compound & space group & functional & wavelength at the reflectance minimum [nm] & minimum reflectance of the dip [%] \\
\hline
Sc$_2$HfNiIr$_2$Al$_3$ & Amm2, no. 38 & r²SCAN & 610 & 50 \\
V$_8$Cr$_2$Ir & C2/m, no. 12 & r²SCAN & 440 & 55 \\
VMnB & P-62m, no. 189 & r²SCAN & 550 & 59 \\
Ba2CrH6 & Fm-3m & r²SCAN & 650 & 3 \\
MgNiSn & Pnma, no. 62 & r²SCAN & 510 & 38 \\
HfTiMoCu & F-43m, no. 216 & r²SCAN & 480 & 47 \\
SmCo2Si2 & I4/mmm & r²SCAN & 430 & 38 \\
BaSrPd2Ga2 & P-3m1 & r²SCAN & 410 & 33 \\